Compound  Symmetry  Method  Result
RuV2O6  P21/c  r²SCAN  ρ 5.53 g/cm3; formation energy with respect to competing phases -7 meV atom⁻¹; E$_{coh}$ per atom 5.79 eV per atom; N(E$_{F}$) 0.21 per eV per atom
CsCuHfTe2S  Cmcm  r2SCAN+rVV10  ρ 6.48 g/cm3; formation energy with respect to competing phases 32 meV atom⁻¹; E$_{coh}$ per atom 4.37 eV per atom